monoclinic BrCl3Se2Sr4 (Cm) by r2SCAN => static relative permittivity 7